Computed values

Task: estimate the r2SCAN+rVV10, against HSE06's band edges result for Se-site Ge in ordered Mg0.5Zn0.5Se in Pmn21.
Answer: donor CTL below the CB minimum 1.98 eV, acceptor transition level relative to the valence band maximum 1.44 eV and deepest defect transition level, from the nearer of the VBM and CBM 1.44 eV